Calculated properties

| compound | space group | theory | result |
|---|---|---|---|
| PbSnTeSe | P4/mmm | rev-vdW-DF2 | unit cell volume 129.1 Å³; number of formula units Z 1 |
| InGa4P3As2 | R3m | PET-OMAD-S (machine-learned potential) | unit cell volume (hexagonal axes) 664.4 Å³; number of atoms in the cell 30 |
| LaYNi<sub>2</sub>Te<sub>5</sub> | P4mm | r2SCAN+rVV10 | unit cell volume (9 atoms) 234.4 Å³ |
| monoclinic WO<sub>2</sub> | - | revPBE+D3 | unit cell volume 134.2 Å³; number of formula units Z 4 |
| ZnTe | F-43m | PBEsol | unit cell volume (Z = 4) 221.9 Å³ |
| ordered Hg<sub>0.25</sub>Zn<sub>0.75</sub>Se | P-43m | LDA | unit cell volume 186.2 Å³; number of atoms in the cell 8 |
| Cs<sub>2</sub>LiAgBr<sub>3</sub>Cl | P4mm | PBEsol | unit cell volume 260.6 Å³; number of atoms in the cell 8; volume per atom 32.58 Å³ |
| Rb2NiSb2 | Cmcm | r2SCAN | unit cell volume 687.2 Å³; number of formula units Z 4; volume per atom 34.36 Å³ |
| SnS<sub>2</sub> | Fm-3m | PBEsol | unit cell volume 260.2 Å³; number of atoms in the cell 12 |
| MgLaNO | Pca21 | PBEsol | unit cell volume (16 atoms) 247.3 Å³; volume per atom 15.46 Å³ |
| ordered Hf<sub>0.5</sub>Ti<sub>0.5</sub>C | P4/mmm | r2SCAN | unit cell volume (4 atoms) 45.58 Å³; volume per atom 11.40 Å³ |
| KInS2 | I-4m2 | r2SCAN | unit cell volume (Z = 2) 209.0 Å³ |